First-principles data

compound; space group; theory; result
Ga₃AlAs₂Sb₂; #35; PET-OMAD-S (machine-learned potential); "volume of the unit cell 410.3 Å³; number of atoms in the cell 16"
YbB₂O₄Cl; #2; DFT (r2SCAN); "volume of the conventional unit cell 202.2 Å³; number of atoms in the cell 16"
Nb₄S₃Se₅; #156; GFN1-xTB (tight binding); "volume of the unit cell 200.3 Å³; number of formula units Z 1"
MnH₂P₃O₁₀·2H₂O; #13; r²SCAN+U+rVV10; "cell volume 458.9 Å³; number of formula units Z 2"